cubic K2PbUO6 (#225) by DFT (r2SCAN) -> zz component of the K electric-field-gradient tensor in its principal axis system 0.00 ×10²¹ V/m², zz component of the Pb electric-field-gradient tensor in its principal axis system 0.00 ×10²¹ V/m², zz component of the U electric-field-gradient tensor in its principal axis system 0.00 ×10²¹ V/m², zz component of the O electric-field-gradient tensor in its principal axis system 8.22 ×10²¹ V/m², EFG asymmetry parameter η at the O site 0.00, magnitude of e²qQ/h at the O site 5.09 MHz
HfZrS3Te (Pm) by HSE06+D3 -> volume 25.4 Å^3/atom